First-principles data

Task: estimate the r2SCAN result for Cu5PdBaP2 [P4/mmm].
Answer: plasma frequency 3.64 eV, rms Fermi velocity 4.63 ×10⁵ m/s, resistivity times mean free path 20.1 ×10⁻¹⁶ Ω m², lowest plasma frequency 2.26 eV, highest plasma frequency 4.16 eV and resistivity times mean free path along best axis 15.6 ×10⁻¹⁶ Ω m²

Task: estimate the r2SCAN+U result for Mn2NiBi3O9 [C2/c].
Answer: plasma frequency 1.15 eV, rms Fermi velocity 2.80 ×10⁵ m/s, resistivity times mean free path 111 ×10⁻¹⁶ Ω m², lowest plasma frequency 0.31 eV, highest plasma frequency 1.66 eV and resistivity times mean free path along best axis 55.7 ×10⁻¹⁶ Ω m²